We ran r2SCAN+rVV10 on CsCd2InBr8 (space group P-1, no. 2) and found that its formation enthalpy is -1.18 eV atom⁻¹.

We ran DFT-PBEsol on Ru7Al2 (space group P-3m1) and found that its average volume per atom is 13.6 Å^3/atom.